Simulation summary

PtCa2Si3 (space group #191) by DFT-r2SCAN -> average Bader volume per Ca atom 13.6 Å³, average Bader volume per Pt atom 30.1 Å³, average Bader volume per Si atom 22.1 Å³
Ti3Zn (space group Pmmn) by DFT-r2SCAN -> average Bader volume per Ti atom 14.7 Å³, average Bader volume per Zn atom 20.8 Å³
Bi2LaLi (space group #129) by r²SCAN+rVV10 -> average Bader volume per Li atom 3.9 Å³, average Bader volume per La atom 25.0 Å³, average Bader volume per Bi atom 42.0 Å³